crystal & symmetry & theory & remark & result \\
\hline
P2 Se6 Sn1 & R3, No. 146 & r2SCAN+rVV10 and r2SCAN & signs depend on the cell's orientation & piezoelectric strain coefficient (d11) 0.2 pC/N; piezoelectric strain coefficient (d14) -14.1 pC/N; piezoelectric strain coefficient (d15) 3.3 pC/N; piezoelectric strain coefficient (d22) -1.1 pC/N; piezoelectric strain coefficient (d31) 0.0 pC/N; piezoelectric strain coefficient (d33) 0.7 pC/N \\
In4 O12 Sn3 & P1, No. 1 & DFT-r2SCAN & signs depend on the cell's orientation & piezoelectric strain coefficient (d21) 1.9 pC/N; piezoelectric strain coefficient (d22) -5.8 pC/N; piezoelectric strain coefficient (d23) 4.0 pC/N; piezoelectric strain coefficient (d24) -3.2 pC/N; piezoelectric strain coefficient (d25) -3.4 pC/N; piezoelectric strain coefficient (d26) 6.2 pC/N \\